First-principles data

With r2SCAN, against HSE06's band edges, we obtain for a Ca substitutional on In (CaIn) in InGa3N4 [Cm] an acceptor level position above E_v of 0.63 eV and an energy separation between the deepest defect level and the nearest band edge of 0.63 eV.